Calculated properties

r2SCAN run on CsTiO6Br (space group P312) finished: formation enthalpy = -1.20 eV/atom